cubic Laves phase V2Zr, on the lattice of ZrMo2 / DFT (PBE) / electronic density of states near the Fermi level (within about 0.2 eV) 2.477 states/eV per atom
C2LuNi (space group Amm2), on the lattice of LaNiC2 / optB88-vdW / electronic density of states near the Fermi level (within about 0.2 eV) 0.286 states/eV per atom / Fermi velocity averaged over the Fermi surface 4.241 10⁵ m/s
Ti7In2B10 (space group P-6m2) / DFT (PBE) / modulus of elasticity in shear 156 GPa / tensile modulus 364 GPa
magnesium orthogermanate (space group P-3m1), +1% biaxial strain in the (0001) plane, other dimensions held / DFT (PBE) / electron effective mass 0.37 mₑ